{"formula": "C12H9Cl4NO", "sg": "P-1", "xc": "r2SCAN+rVV10", "electrons per atom (filled shells, C 2p)": 2.7, "band centre from the valence band top (filled shells, C 2p) [eV]": -4.99, "electrons per atom (filled shells, H 1s)": 0.6, "band centre from the valence band top (filled shells, H 1s) [eV]": -6.27, "electrons per atom (filled shells, O 2p)": 4.7, "band centre from the valence band top (filled shells, O 2p) [eV]": -4.96}
{"formula": "MgSrSe2", "sg": "R-3m", "xc": "DFT (PBEsol)", "lowest optical phonon at the zone centre (negative if imaginary) [cm⁻¹]": 115.8, "mean electronic relative permittivity": 6.165, "long-wavelength refractive index (mean over directions)": 2.483, "birefringence (extraordinary less ordinary index)": 0.021}
{"formula": "Na2K4Si6O15", "sg": "C2/c", "case": "F replacing O (F_{O}), 8f lattice site located at 0.14, 0.11, 0.62", "xc": "r2SCAN with HSE06 band edges", "emission width at 300 K (hole capture at charge -1) [eV]": 0.90}
{"formula": "FeFr2F6", "sg": "I4/mmm", "xc": "r2SCAN+U", "mean spins with what they induce (Fe) [μB]": 4}
{"formula": "Cs6Au2O", "sg": "P21/c", "xc": "DFT (r2SCAN)", "states at the Fermi level [per eV per atom]": 0.61}
{"formula": "IrYSi", "sg": "P2_1/c", "xc": "DFT (r2SCAN)", "interband ε2 (0.5 eV)": 17, "interband ε2 (0.75 eV)": 20, "interband ε2 (1 eV)": 21, "interband ε2 (1.25 eV)": 23, "interband ε2 (1.5 eV)": 23, "interband ε2 (2 eV)": 19}
{"formula": "CoVSrAs2", "sg": "I-4m2", "xc": "DFT (r2SCAN)", "net moment [μB/atom]": 0.0}
{"formula": "beta-Ga2O3", "sg": "C2/m", "case": "Zn replacing Ga paired with Li replacing Ga (Zn_{Ga}–Li_{Ga})", "xc": "PBE0", "remark": "the host may rearrange around Li_Ga–Zn_Ga(+1)", "transition level above valence band (+1/0) [eV]": 1.50}
{"formula": "ZnCdTlCl5", "sg": "C2/c", "xc": "r2SCAN+rVV10", "nearest neighbours (Zn–Cl) [Å]": 2.26, "nearest neighbours (Cd–Cl) [Å]": 2.50, "nearest neighbours (Tl–Cl) [Å]": 3.11}
{"formula": "FeYBN", "sg": "P4/nmm", "xc": "DFT (r2SCAN)", "mean Bader basin volume (Y) [Å³]": 12.6, "mean Bader basin volume (Fe) [Å³]": 11.9, "mean Bader basin volume (B) [Å³]": 7.8, "mean Bader basin volume (N) [Å³]": 14.0}
{"formula": "MnBaRb2I6", "sg": "R-3", "xc": "r2SCAN+U+rVV10", "electrons per atom (filled shells, Rb 4p)": 6.0, "band centre from the valence band top (filled shells, Rb 4p) [eV]": -9.88, "electrons per atom (filled shells, Ba 5p)": 6.0, "band centre from the valence band top (filled shells, Ba 5p) [eV]": -12.21, "electrons per atom (filled shells, Mn 3d)": 5.3, "band centre from the valence band top (filled shells, Mn 3d) [eV]": -3.51}
{"formula": "Y6Li2Cu10Sn3Ge9", "sg": "P1", "case": "close pair", "xc": "DFT (r2SCAN)", "shortest distance between the two Li atoms [Å]": 4.045}
{"formula": "Ba2AsSe3Br", "sg": "Pnma", "case": "La replacing Ba (La_{Ba}), 4c site (0.16, 0.25, 0.69), most favorable growth conditions for this defect", "xc": "r2SCAN+rVV10 with HSE06 band edges", "formation energy with Fermi level at valence band top (charge +1) [eV]": -0.53, "formation energy with Fermi level at valence band top (charge -1) [eV]": 3.35}
{"formula": "TcAgBr5", "sg": "C2/c", "xc": "r2SCAN+rVV10", "electron mass (at 3° from c) [m_e]": 0.42, "electron mass (along b) [m_e]": 5.6, "electron mass (at 3° from the normal to the bc plane) [m_e]": 12}
{"formula": "ilmenite-type MgGeO3", "xc": "DFT (r2SCAN)", "electronic permittivity by r2SCAN": 3.38}
{"formula": "CdDy2Ge2", "sg": "P4/mbm", "xc": "hybrid DFT (HSE06)", "undoped conductivity over relaxation time (300 K) [×10¹⁸ per Ω m s]": 200, "undoped conductivity over relaxation time (600 K) [×10¹⁸ per Ω m s]": 200, "undoped conductivity over relaxation time (900 K) [×10¹⁸ per Ω m s]": 200}
{"formula": "Zr3Ti2", "sg": "C2/c", "xc": "DFT (r2SCAN)", "resistivity times mean free path along worst axis [×10⁻¹⁶ Ω m²]": 24.5}
{"formula": "VLi2I4", "sg": "Cmmm", "xc": "r2SCAN+U+rVV10", "energy above hull [meV/atom]": 3, "density [g/cm³]": 4.62, "formation energy with spin-orbit coupling [eV/atom]": -1.092}
{"formula": "NiPd2O2(SeO4)", "sg": "C2/c", "xc": "r2SCAN+U shifted to the HSE06 gap", "refractive index at long wavelengths": 3.65, "electronic permittivity": 13.4, "refractive index at 589 nm": 3.88, "birefringence at long wavelengths": 1.480, "birefringence at 589 nm": 1.065, "onset of direct absorption at 1 per μm [eV]": 1.03}
{"formula": "Ra2Cu3O4Br2", "sg": "I4/mmm", "xc": "DFT (r2SCAN)", "energy of formation [eV/atom]": -1.6}
{"formula": "Rh4ScY3", "sg": "P4/mmm", "xc": "DFT (r2SCAN)", "elastic constant (C11) [GPa]": 180, "elastic constant (C12) [GPa]": 84.6, "elastic constant (C13) [GPa]": 102, "elastic constant (C33) [GPa]": 174, "elastic constant (C44) [GPa]": 40.6, "elastic constant (C66) [GPa]": 38.9}
{"formula": "MoTiSSe3", "sg": "P3m1", "case": "-0.8% equibiaxial strain in (0001)", "xc": "HSE06+D3(BJ)", "density of states within about 0.2 eV of the Fermi level [states/eV per atom]": 0.132, "energy relative to the unstrained cell [meV/atom]": 1.745, "mean in-plane stress, positive in tension [GPa]": -1.899}
{"formula": "Si/Si0.65625Ge0.34375 on Si(001)", "xc": "HSE06+SOC", "electron barrier from the first layer into the second [eV]": 0.112, "hole barrier from the first layer into the second [eV]": -0.359, "computed first layer's gap [eV]": 1.123, "computed second layer's gap [eV]": 0.875}
{"formula": "CuSbAs2", "sg": "I-42d", "xc": "r2SCAN+rVV10", "elastic constant (C11) [GPa]": 96.7, "elastic constant (C12) [GPa]": 58.5, "elastic constant (C13) [GPa]": 54.7, "elastic constant (C33) [GPa]": 99.4, "elastic constant (C44) [GPa]": 40.0, "elastic constant (C66) [GPa]": 43.9}